Simulation summary

| Formula | Symmetry | Case | Functional | Remark | Result |
|---|---|---|---|---|---|
| FePd | P2/m, no. 10 | (001)-oriented surface, slab: large | RPBE | - | adsorption energy of O by RPBE 0.81 eV |
| NaPd2S3 | P-3m1, no. 164 | (0001)-oriented surface | RPBE | relaxed again to a volume 9% larger than its try's | adsorption energy of O by RPBE 1.285 eV; adsorption energy of OOH by RPBE 4.24 eV; adsorption energy of O less that of OOH by RPBE -2.95 eV |
| GaTi3N2 | P63/mmc | (10-10) surface, slab: large | RPBE | - | adsorption energy of O by RPBE -1.711 eV |